Simulation summary

We ran r²SCAN on Pd2Sc2O7 in Fd-3m and found that its calculated E_gap is 1.73 eV. When ilmenite CdSnO3 in R-3 is calculated with DD-RSH-CAM, the calculated E_gap is 3.62 eV. When it is measured, the band gap is 3.07 eV (ilmenite). When Cs2PtI4Cl2 in P42/mnm is calculated with r²SCAN, the calculated E_gap is 0.96 eV. We ran HSE on PuRuB4 in Cmmm (+1% uniaxial strain along [010]) (remark: not the ground state) and found that its calculated E_gap is 0.00 eV.